First-principles data

At the r²SCAN+rVV10 level, Co(BrO$_{4}$)$_{2}$·6H$_{2}$O (#164) shows a cell volume (29 atoms) of 279.9 Å³.
According to MACE-MPA-0 (machine-learned potential), GaBAl$_{6}$N$_{4}$As$_{4}$ (#1) (remark: doubtful: it relaxed to a cell whose proportions differ from the given one's by over 8%) has a unit cell volume (16 atoms) of 243.3 Å³.
At the PBE+D3(BJ) level, TaSTe (#187) shows a unit cell volume of 128.6 Å³ and a number of formula units Z of 2.
At the HSE03 level, ZrAuCuIn (#216) shows a unit cell volume (Z = 4) of 289.7 Å³.